crystal & space group & system & functional & remark & result \\
\hline
cadmium germanium phosphide chalcopyrite & - & - & DFT (r2SCAN) & - & percent change of axes for 1 percent of volume (a) 0.31; percent change of axes for 1 percent of volume (c) 0.37 \\
monoclinic Fe5Co & C2/m & - & DFT (r2SCAN) & - & mean Bader charge (Fe) 0.05 e; mean Bader charge (Co) -0.26 e \\
hexagonal HfZr3C2 & P6_3/mmc & - & DFT (r2SCAN) & - & net moment 0.0 μB/atom \\
Al2GeS & I-42d & -0.5% biaxial strain in the (110) plane & PBE0+SOC & without LO-TO splitting & top optical phonon 406 cm-1 \\
tetragonal SrMgSbF & P4/nmm & - & DFT (r2SCAN) & without LO-TO splitting & top optical phonon 304 cm-1 \\
cubic Ca4Rh3H12 & Im-3m & - & DFT (r2SCAN) & - & interband ε2 (0.5 eV) 29; interband ε2 (0.75 eV) 6.6; interband ε2 (1 eV) 2.6; interband ε2 (1.25 eV) 1.4; interband ε2 (1.5 eV) 1.5; interband ε2 (2 eV) 0.56 \\
monoclinic Tl2ErYS4 & P2/m & - & r2SCAN+rVV10 & - & electron mass (at 4° from the normal to the ab plane) 0.65 m_e; electron mass (at 4° from a) 1.1 m_e; electron mass (along b) 1.2 m_e \\
orthorhombic silicon disulfide & - & +1.5% uniaxial strain along [100] & PBEsol+D3(BJ) & doubtful: it relaxed to a cell whose proportions differ from the given one's by over 8% & lowest optical phonon at the zone centre (negative if imaginary) 88.39 cm⁻¹ \\
YGaIrO6 & P-31c & - & DFT (r2SCAN) & - & electrons per atom (filled shells, Y 4d) 1.0; band centre from the valence band top (filled shells, Y 4d) -3.49 eV; electrons per atom (filled shells, Ga 4s) 0.5; band centre from the valence band top (filled shells, Ga 4s) -5.91 eV; electrons per atom (filled shells, Ga 4p) 0.7; band centre from the valence band top (filled shells, Ga 4p) -4.42 eV \\
orthorhombic Be2PN3 & Cmc2_1 & V_Be, in the growth that favours it most & r2SCAN with HSE06 band edges & - & formation energy with Fermi level in mid gap 2.90 eV \\
rhombohedral Ba2HfTaS6 & R-3m & - & hybrid DFT (HSE06) & - & computed least direct gap 0.50 eV; computed band gap with spin-orbit coupling 0.14 eV; computed least direct gap with spin-orbit coupling 0.50 eV \\
Ti4Nb3Pt2 & - & (10-10) film, about 8 Å thick (on the ordered crystal's own axes), with Au for the outermost Pt & DFT (PBEsol) & - & work function 4.0 eV \\
orthorhombic Y2TeO6 & P2_12_12_1 & holes & r2SCAN + SOC & The holes are so heavy that they may hop rather than move in bands, which the calculation assumes & Seebeck coefficient at 300 K (doping 1e+18 per cm³) 807 μV/K; Seebeck coefficient at 300 K (doping 1e+19 per cm³) 608 μV/K; Seebeck coefficient at 300 K (doping 1e+20 per cm³) 409 μV/K; Seebeck coefficient at 300 K (doping 1e+21 per cm³) 208 μV/K \\
orthorhombic C2H6N2O & P2_12_12_1 & - & r2SCAN+rVV10 & - & electrons per atom (filled shells, C 2p) 2.4; band centre from the valence band top (filled shells, C 2p) -5.13 eV; electrons per atom (filled shells, H 1s) 0.6; band centre from the valence band top (filled shells, H 1s) -5.79 eV; electrons per atom (filled shells, O 2p) 4.8; band centre from the valence band top (filled shells, O 2p) -2.65 eV \\
cubic Sr6Si2NF & Fm-3m & - & r2SCAN+rVV10 & - & field gradient Vzz (F) 0.00 ×10²¹ V/m² \\
rhombohedral Mg3BeSTe3 & R3m & - & DFT (r2SCAN) & - & mean electron mass 0.28 m_e \\